DFT results

* tetragonal CuHg2BS4 (space group No. 82), (102)-oriented surface, terminated by S over CuHg2BS, from the bulk band edges: hybrid DFT (HSE06) surface electron affinity 4.72 eV
* cubic thallous chloroplatinate (space group No. 225), (111)-oriented surface, 16.8 Å thick layer: hybrid DFT (HSE06) surface electron affinity 4.55 eV
* orthorhombic AgZnPS4 (space group No. 33), (100)-oriented surface, terminated by 2 S over Zn, from the bulk band edges: hybrid DFT (HSE06) surface electron affinity 3.30 eV
* InGaSTe (space group R3m), sheet, 2 layers: TM (remark: doubtful) surface electron affinity 4.82 eV
* monoclinic Cs2In2As2O (space group No. 12), (010)-oriented surface, 6.5 Å thick layer: AM05 surface electron affinity 2.57 eV
* monoclinic GaAlS2Se (space group No. 8), (010)-oriented surface, 11.2 Å thick layer: r2SCAN+rVV10 surface electron affinity 3.98 eV
* monoclinic ordered Tl2S0.5Se0.5 (space group No. 12), (010)-oriented surface, 6.5 Å thick layer: hybrid DFT (HSE06) surface electron affinity 3.16 eV
* orthorhombic yttrium tungstate (space group No. 60), (011)-oriented surface, terminated by 2 O (out of 3 O) over W (out of WO), O (out of WO), O, O, O, O, O (out of 3 O), O, Y2W2, 6 O, Y2W2, O, 3 O, O, O, O, O, WO, WO, O, O, O, O, 3 O and O, from the bulk band edges: hybrid DFT (HSE06) surface electron affinity 3.19 eV
* PbZrF6 (space group Cmme), (110) surface, ending in 2 F over F, from the bulk band edges: hybrid DFT (HSE06) surface electron affinity 2.75 eV
* monoclinic Ni3Sn(PO4)4 (space group No. 6), (010)-oriented surface, terminated by O over O and NiSnP2O4, from the bulk band edges: hybrid DFT (HSE06) surface electron affinity 6.92 eV
* tetragonal CsPb2Cl5 (space group I4/mcm), (101) surface, ending in half a plane of Cl over Cl and Pb, from the bulk band edges: hybrid DFT (HSE06) surface electron affinity 2.62 eV